Boltzmann equation in r2SCAN+U gives Cu3WO6 [No. 205] (temperature: 300) a r2SCAN+U average phonon linewidth-to-frequency ratio at 300 K of 5.9 % and a relative coherence contribution to the lattice thermal conductivity at 300 K (r2SCAN+U) of 33 %. Boltzmann equation in r2SCAN+U predicts that V3B7O13I [No. 219] (temperature: 300) has a r2SCAN+U average phonon linewidth-to-frequency ratio at 300 K of 3.2 % and a κ_C/(κ_P + κ_C) at T = 300 K (r2SCAN+U phonon BTE) of 25.75 %. Boltzmann equation in r2SCAN+U gives NaCa2Ni2V2O8(AsO4) [No. 14] (temperature: 300) a r2SCAN+U average phonon linewidth-to-frequency ratio at 300 K of 3.5 % and a relative coherence contribution to the lattice thermal conductivity at 300 K (r2SCAN+U) of 44 %.